With DFT (r2SCAN), we obtain for BaSi₂O₅ (C2/c, no. 15) a molar heat capacity at constant volume at 50 K of 29.6 J/(mol K), a molar heat capacity at constant volume at 100 K of 61.6 J/(mol K), a molar heat capacity at constant volume at 200 K of 104.8 J/(mol K), a molar heat capacity at constant volume at 298 K of 132.0 J/(mol K), a molar heat capacity at constant volume at 600 K of 172.8 J/(mol K) and a molar heat capacity at constant volume at 1000 K of 188.8 J/(mol K). When BaSi2O5 (Pnma) is measured, the heat capacity is 134.2 J/(mol K) (298 K).